First-principles data

| Crystal | Space group | Case | Functional | Remark | Result |
|---|---|---|---|---|---|
| Sc$_5$Au$_2$Sb | I4/mcm | - | DFT-r2SCAN | - | Sc 3d partial density of states at the Fermi level per eV per Sc atom 1.05; Au 5d partial density of states at the Fermi level per eV per Au atom 0.087; Sb 5s partial density of states at the Fermi level per eV per Sb atom 0.013; Sb 5p partial density of states at the Fermi level per eV per Sb atom 0.15 |
| Sc$_6$AuSb$_2$ | P$\bar{6}$2m | - | DFT-r2SCAN | - | worst-axis ρ$_{0λ}$ 57.8 ×10⁻¹⁶ Ω m²; spin polarisation of the current 49 % |
| orthorhombic SrPbO3 | Pnma | holes | r2SCAN + SOC | The undoped crystal's own electrons and holes change the coefficient by 10 μV/K or more up to 10¹⁹ per cm³ at 900 K, and the second set's often at heavier doping and lower temperature too. Those values hang on the gap, and on giving electrons and holes the same relaxation time. r2SCAN usually makes a gap too narrow | (PF/τ)_max (300 K) 27 ×10¹⁰ W/(m K² s); (PF/τ)_max (600 K) 45 ×10¹⁰ W/(m K² s); (PF/τ)_max (900 K) 48 ×10¹⁰ W/(m K² s) |
| ordered ZnS$_{0.5}$Se$_{0.25}$Te$_{0.25}$ | P$\bar{4}$m2 | - | DFT-r2SCAN | - | average volume per atom 22.4 Å^3/atom |
| Sr2AgSb2 | C2/m | - | DFT-HSE06 | - | computed band gap 0.00 eV |
| Rb₂Ga₂SiGe | #187 | ε_biax = +3% in the (0001) plane | DFT-r2SCAN | - | min. optical phonon freq. at Γ (imag. as negative) 43.74 cm^-1 |
| YCoNiSi$_2$ | I$\bar{4}$m2 | - | DFT-PBEsol | - | G 85 GPa; elastic modulus (E) 215 GPa |
| Au$_3$Ag$_2$ | C2/m | biaxially strained by -2.4% in the (001) plane | SevenNet-l3i5 (machine-learned potential) | - | min. optical phonon freq. at Γ (imag. as negative) 49.05 cm^-1 |
| CuMg$_2$Ta$_2$O$_8$ | C2/c | - | DFT-r2SCAN | - | Cu local moment 0.71 μ_B |
| Ta$_2$Ge | Pnma | dilute Au impurity | DFT-r2SCAN | it replaces Ge; with a chemical potential of -0.87 eV for the replaced atom | heat of solution with respect to the pure elemental solute 0.43 eV |
| ScOF | Pmmn | - | DFT-HSE06 | - | computed smallest direct gap 6.55 eV; computed band gap including spin-orbit coupling 6.50 eV |
| O$_{0.4545}$Si$_{0.3636}$N$_{0.1818}$ glass | - | Na in an interstitial position (Na$_\text{i}$), site-averaged | DFT-r2SCAN | the same calculation in HSE06 failed its lab check in oxides; a learned potential made the glass | ε(1+/0) − E$_v$ 3.34 eV |